Computed values

r2SCANh predicts that cubic Ge5Si3 [#215] has a unit-cell volume of 172.4 Å³, a number of formula units Z of 1 and a volume per atom of 21.55 Å³.

HSE gives orthorhombic V5Ni [#65] a unit-cell volume of 150.4 Å³ and a number of atoms in the cell of 12.

r²SCAN predicts that orthorhombic La2Be3N2 [#65] has a unit-cell volume (Z = 2) of 217.3 Å³.

EAM (force field) predicts that hcp Co has a unit-cell volume of 22.27 Å³, a number of atoms in the cell of 2 and a volume per atom of 11.14 Å³.